{"compound": "Zr7Ni2Te2", "space_group": "Imm2", "method": "DFT-r2SCAN", "unit cell volume [Å³]": 467.9, "number of atoms in the cell": 22}
{"compound": "cubic LiTiPdAl", "space_group": "F-43m", "method": "PET-OMAD-S (machine-learned potential)", "unit cell volume [Å³]": 227.9, "number of atoms in the cell": 16}
{"compound": "monoclinic Fr3Cu3Ta2S8", "space_group": "C2", "method": "r²SCAN+rVV10", "cell volume V (Z = 2) [Å³]": 885.8}
{"compound": "hexagonal LiBe3Al2", "space_group": "P6_3/mmc", "method": "DFT-PBEsol", "unit cell volume (12 atoms) [Å³]": 137.3, "volume per atom [Å³]": 11.44}
{"compound": "orthorhombic AlVO4", "space_group": "Cmcm", "method": "DFT-PBEsol", "unit cell volume [Å³]": 258.9, "number of atoms in the cell": 24}
{"compound": "rhombohedral La3Au3Sb2AsH3", "space_group": "R3", "method": "DFT-PBEsol", "cell volume (hexagonal axes, Z = 3) [Å³]": 699.3}
{"compound": "monoclinic Hf2Zr4CN5", "space_group": "C2/m", "method": "DFT-r2SCAN", "volume of the conventional unit cell (24 atoms) [Å³]": 289.0}
{"compound": "hcp Pd", "space_group": "P6_3/mmc", "method": "N12", "unit cell volume [Å³]": 29.76, "number of atoms in the cell": 2, "volume per atom [Å³]": 14.88}